tetragonal Pd₆Te₂V [I4mm] by r2SCAN meta-GGA -> unit-cell volume (Z = 2) 328.1 Å³